Simulation summary

According to PET-OMAD-S (machine-learned potential), YSc2In3AlGaN8 (space group Cm) has a unit cell volume (Z = 2) of 368.7 Å³.